{"formula": "hexagonal SrZn5", "sg": "P6/mmm", "xc": "optB88-vdW", "unit cell volume (Z = 1) [Å³]": 113.1}
{"formula": "La3InSb", "sg": "Fmmm", "xc": "r²SCAN+rVV10", "volume of the unit cell [Å³]": 1278, "number of atoms in the cell": 40, "volume per atom [Å³]": 31.96}
{"formula": "tetragonal FePt3Cu2", "sg": "P4/mmm", "xc": "GGA-PBEsol", "unit-cell volume [Å³]": 80.16, "number of atoms in the cell": 6}
{"formula": "C3H5Cl5NNb", "sg": "Pna21", "xc": "HSE06+D3(BJ)", "unit cell volume (60 atoms) [Å³]": 1026, "volume per atom [Å³]": 17.10}
{"formula": "monoclinic Ba2Bi2O5", "sg": "P2_1/c", "xc": "HSE", "cell volume (18 atoms) [Å³]": 344.2, "volume per atom [Å³]": 19.12}
{"formula": "monoclinic SnGeSe2", "sg": "Pm", "xc": "GGA-PBEsol", "unit-cell volume [Å³]": 99.13, "number of formula units Z": 1, "volume per atom [Å³]": 24.78}
{"formula": "NaLi4NBr2", "sg": "R-3m", "xc": "r²SCAN", "unit cell volume (hexagonal axes, 24 atoms) [Å³]": 396.5}
{"formula": "Ca2CrRuO6", "sg": "P21/m", "xc": "r²SCAN+U", "unit cell volume [Å³]": 221.2, "number of formula units Z": 2}
{"formula": "tetragonal Ti4Ir2Co4NiPtAl4", "sg": "I-42m", "xc": "r²SCAN", "unit-cell volume [Å³]": 428.1, "number of formula units Z": 2, "volume per atom [Å³]": 13.38}
{"formula": "GaNbO4", "sg": "F-43m", "xc": "GGA-PBEsol", "volume of the conventional unit cell (24 atoms) [Å³]": 600.6}
{"formula": "tetragonal MgNi2B2", "sg": "I4/mmm", "xc": "MACE-MPA-0 (machine-learned potential)", "unit-cell volume (10 atoms) [Å³]": 98.48}
{"formula": "triclinic Cu2Zn2Ge3I12", "sg": "P-1", "xc": "r²SCAN+rVV10", "cell volume V [Å³]": 645.1, "number of atoms in the cell": 19, "volume per atom [Å³]": 33.95}
{"formula": "rhombohedral TaIrNiAl", "sg": "R3m", "xc": "N12", "cell volume V (hexagonal axes, 12 atoms) [Å³]": 168.6, "volume per atom [Å³]": 14.05}
{"formula": "tetragonal Pr2Ni2In", "sg": "P4/mbm", "xc": "GGA-PBE", "unit cell volume (Z = 2) [Å³]": 221.4}
{"formula": "monoclinic Ba2MgInAu4Zn4", "sg": "C2/m", "xc": "HSE", "unit cell volume (Z = 2) [Å³]": 558.7}
{"formula": "orthorhombic CO2 (carbon dioxide)", "sg": "Pbcn", "xc": "rVV10", "unit-cell volume (12 atoms) [Å³]": 170.9}
{"formula": "tetragonal Y3PtAg2", "sg": "P4/mmm", "xc": "GGA-PBEsol", "unit cell volume [Å³]": 132.7, "number of formula units Z": 1}
{"formula": "ε-Cu3Sn", "sg": "Cmcm", "xc": "BEEF-vdW", "cell volume [Å³]": 1202, "number of atoms in the cell": 80}
{"formula": "antifluorite dicalcium silicide", "xc": "WC", "unit-cell volume (Z = 4) [Å³]": 357.4}
{"formula": "hexagonal ScHAt2", "sg": "P6_3/mmc", "xc": "r²SCAN+D3(BJ)", "unit cell volume (Z = 2) [Å³]": 205.2}
{"formula": "monoclinic HfZrS3Te", "sg": "Cm", "xc": "rVV10", "unit-cell volume [Å³]": 306.8, "number of formula units Z": 2}
{"formula": "tetragonal NbRu5C4", "sg": "P4/mmm", "xc": "r²SCAN", "unit-cell volume [Å³]": 109.5, "number of atoms in the cell": 10}
{"formula": "tetragonal KAgC2", "sg": "P4_2/mmc", "xc": "GGA-PBEsol", "remark": "doubtful: two programs disagree under PBEsol", "unit-cell volume (8 atoms) [Å³]": 191.7}
{"formula": "rhombohedral Sc3ON", "sg": "R-3", "xc": "r²SCAN", "volume of the unit cell (hexagonal axes) [Å³]": 412.2, "number of formula units Z": 6}
{"formula": "orthorhombic LiCaAlP2", "sg": "Pmmm", "xc": "PET-MAD-S 1.6 (machine-learned potential)", "unit cell volume [Å³]": 118.4, "number of formula units Z": 1}
{"formula": "olivine-type CaMnGeO4", "xc": "HSE", "unit cell volume [Å³]": 378.0, "number of atoms in the cell": 28}
{"formula": "rhombohedral Na3Ho3HfS8", "sg": "R-3m", "xc": "r²SCAN", "cell volume V (hexagonal axes, Z = 3) [Å³]": 1049}
{"formula": "orthorhombic V2Ni2PtPd", "sg": "Pmm2", "xc": "WC", "cell volume [Å³]": 75.81, "number of atoms in the cell": 6}
{"formula": "orthorhombic NpPt15Al4", "sg": "Cmmm", "xc": "r²SCAN", "volume of the unit cell (Z = 2) [Å³]": 615.2, "volume per atom [Å³]": 15.38}
{"formula": "orthorhombic AlGaS2Se", "sg": "Cmc2_1", "xc": "PET-OMat-S+D3(BJ) (machine-learned potential)", "unit cell volume [Å³]": 408.0, "number of atoms in the cell": 20, "volume per atom [Å³]": 20.40}
{"formula": "V2W2Mo3", "sg": "C2/m", "xc": "PET-MAD-S 1.6 (machine-learned potential)", "unit-cell volume (14 atoms) [Å³]": 212.0, "volume per atom [Å³]": 15.14}
{"formula": "rhombohedral Y2Co3Si", "sg": "R-3m", "xc": "r²SCAN", "cell volume (hexagonal axes, Z = 3) [Å³]": 281.2}